DFT results

Calculations on LiNi12O13 [C2/m, no. 12] with DFT (r2SCAN) yield a calculated density of 6.59 g/cc, an energy relative to competing phases of 10 meV per atom, a cohesive energy of the solid of 4.85 eV per atom and an electronic density of states at the Fermi level N(EF) of 0.25 per eV per atom.
Calculations on Y4ThN4 [I4/m, no. 87] with DFT (r2SCAN) yield a calculated density of 6.94 g/cc, an energy relative to competing phases of 112 meV per atom, a cohesive energy of the solid of 6.25 eV per atom and an electronic density of states at the Fermi level N(EF) of 0.39 per eV per atom.
With r²SCAN+U, we obtain for Mn2Ge2O7 [C2/m, no. 12] (remark: elastically unstable) a calculated density of 4.73 g/cc.
With r²SCAN+rVV10, we obtain for PrFe2B2 [I4/mmm, no. 139] a calculated density of 6.93 g/cc, an energy relative to competing phases of 59 meV per atom and an electronic density of states at the Fermi level N(EF) of 0.42 per eV per atom.
Calculations on Ag2BiO3 [Pnna, no. 52] with DFT (r2SCAN) yield a calculated density of 8.57 g/cc.
Calculations on non-crystalline SnO2–ZnO–In2O3 (44.7 mol% SnO2, 37.6 mol% ZnO, 17.6 mol% In2O3) with r²SCAN+rVV10 (remark: a learned potential made the glass) yield a mass density (ρ) of 6.484 g/cc, a modulus of elasticity of 113.166 GPa, an average cation coordination of 5.370, a bond length averaged over all bonds of 2.079 Å and a formation energy per atom (E_form) of -1.722 eV per atom.
Calculations on YInO2 [Cm, no. 8] with DFT (r2SCAN) yield a calculated density of 5.43 g/cc and a cohesive energy of the solid of 5.57 eV per atom.
Calculations on Ba24ZrMo7O48 [P1] with DFT (r2SCAN) yield a calculated density of 6.13 g/cc, an energy relative to competing phases of 28 meV per atom and a cohesive energy of the solid of 5.69 eV per atom.